First-principles data

Calculations on hawleyite (CdS) with LDA yield a unit-cell volume of 195.3 Å³, a number of atoms in the cell of 8 and a volume per atom of 24.41 Å³. Calculations on PbSn (Pmna) with HSE06 yield a unit cell volume of 307.1 Å³ and a number of formula units Z of 4. With LDA, we obtain for SrCaMgS3 (C2/c) a unit-cell volume (Z = 4) of 516.7 Å³. Calculations on cubic Cs2NaRhI6 (Fm-3m, #225) with r2SCAN+rVV10 yield a cell volume (Z = 4) of 1547 Å³. Calculations on Ta4AlC3 MAX phase with HSEsol yield a volume of the conventional unit cell (16 atoms) of 198.9 Å³. With r²SCAN, we obtain for tetragonal HfZr2 (I4/mmm, #139) a unit cell volume of 138.1 Å³ and a number of atoms in the cell of 6. With r²SCAN, we obtain for Ag2HgSnTe4 (I-42m) a volume of the conventional unit cell (16 atoms) of 544.0 Å³ and a volume per atom of 34.00 Å³. With r²SCAN, we obtain for monoclinic PtAu2O5 (P21/c, #14) a conventional cell volume of 415.4 Å³ and a number of atoms in the cell of 32. Calculations on trigonal Ga4Al2PSb5 (P3m1, #156) with SG4 yield a conventional cell volume (Z = 1) of 326.3 Å³. Calculations on triclinic C20H18N4O15P2V4 (P-1, #2) with r2SCAN+rVV10 yield a cell volume V of 649.5 Å³ and a number of atoms in the cell of 63. Calculations on Ca2HfZrO6 (Fm-3m) with PBE yield a unit cell volume of 558.7 Å³ and a number of atoms in the cell of 40. With PBE+D3(BJ), we obtain for monoclinic SnPtSe4 (C2/m, #12) a unit cell volume of 273.5 Å³ and a number of atoms in the cell of 12. With PET-OMat-S (machine-learned potential), we obtain for MoSi2-type Ti2Pd a unit cell volume (6 atoms) of 96.93 Å³. Calculations on orthorhombic C2N2 (Pbca, #61) with LDA yield a unit cell volume (16 atoms) of 232.5 Å³. Calculations on Hg2TeI3 (P21/c) with r2SCAN+D4 yield a cell volume (24 atoms) of 906.5 Å³ and a volume per atom of 37.77 Å³. Calculations on WAl2 (P6422) with r²SCAN yield a volume of the unit cell (Z = 3) of 136.6 Å³.